{"formula": "tetragonal GdCu₂ScO₂Se₂", "sg": "P4mm", "xc": "DFT (r2SCAN)", "energy offset ΔE to the next same-spin valence band [eV]": 0.00}